First-principles data

RaSrAt4 (P2_1/m, No. 11) by r²SCAN+rVV10 => computed band gap 3.02 eV
CsSbF6 (Fm-3m) by HSE06 => computed least direct gap 8.12 eV
ordered Sn0.25Si0.75 (R3m, No. 160) by r²SCAN => formation energy 0.14 eV per atom
distorted 1T-niobium ditelluride by r²SCAN+rVV10, from the optical spectrum => plasma energy of the free electrons 2.10 eV
HfP (Fm-3m) by r²SCAN (remark: doubtful: it includes the strain energy of another functional's geometry) => formation energy -1.37 eV per atom
NaCl-type yttrium arsenide, -4.5% biaxial strain in the (001) plane, other dimensions held by PBEsol (remark: doubtful) => Drude plasma energy (in the basal plane) 3.017 eV
hexagonal delafossite copper scandium oxide by PBEsol => shear modulus (Hill average) 46.22 GPa, Young's modulus (Hill average) 125.7 GPa, elastic constant C11 218.0 GPa, elastic constant C12 72.42 GPa, elastic constant C13 109.1 GPa
Cu6P2S (Immm, No. 71) by PBEsol, Reuss's bound at 300 K => Reuss bulk modulus at 300 K by PBEsol 114.4 GPa